First-principles data

Ti2Ni2In in No. 136; r2SCAN; total spin moment: 0.00 μB per formula unit
ZnSnSbP in No. 24; r2SCAN; total spin moment: 0.00 μB per formula unit
AgSbS2 (silver antimony sulfide) in No. 15; r2SCAN; total spin moment: 0.00 μB per formula unit
Mn4O3F5 in No. 44; r2SCAN (remark: other calculations of this phase find no net moment); total spin moment: 16.99 μB per formula unit
Mg3Cd2O5 in R-3m; r2SCAN; total spin moment: 0.00 μB per formula unit
Hf2N2Po in P63/mmc; r2SCAN; total spin moment: 0.00 μB per formula unit
CeCo4PdP3 in No. 63; r2SCAN; total spin moment: 5.15 μB per formula unit
V2WMoS8 in No. 44; OFR2 (remark: another spin order may be lower); total spin moment: 1.82 μB per formula unit
PtTeSe in No. 156; r2SCAN+rVV10; total spin moment: 0.00 μB per formula unit
LiCdBSe3 in No. 4; r2SCAN+rVV10; total spin moment: 0.00 μB per formula unit
CsAgHfSe3 in Cmcm; r2SCAN+rVV10; total spin moment: 0.00 μB per formula unit
NiCO3 in R-3c; RPBE (remark: in its own antiferromagnetic order); total spin moment: 0.00 μB per formula unit
VF4 in Pmna; r2SCAN+U+rVV10; total spin moment: 0.00 μB per formula unit
Li4AlCr3O8 in No. 10; r2SCAN+U; total spin moment: 0.00 μB per formula unit
HfCdB in R-3m; r2SCAN; total spin moment: 0.00 μB per formula unit
Ca2CoNi2Ge2 in No. 51; PBE; total spin moment: 0.00 μB per formula unit
U2VO7(PO4) in No. 119; r2SCAN; total spin moment: 0.00 μB per formula unit
CaCu3Os4O12 in No. 204; PBE (remark: other calculations of this phase find no net moment); total spin moment: 3.30 μB per formula unit
AlGeTe3 in No. 162; r2SCAN+D4; total spin moment: 0.00 μB per formula unit
Mg4MnO5 in No. 87; r2SCAN+U; total spin moment: 0.00 μB per formula unit
WB6 in P63/mmc; PBE; total spin moment: 0.00 μB per formula unit
CsMoO2(AsO4) in No. 70; PBE0; total spin moment: 0.00 μB per formula unit
Mn2CuAl in No. 47; PBEsol (remark: another spin order may be lower); total spin moment: 5.36 μB per formula unit
RbAgCl2 in R-3m; r2SCAN+rVV10; total spin moment: 0.00 μB per formula unit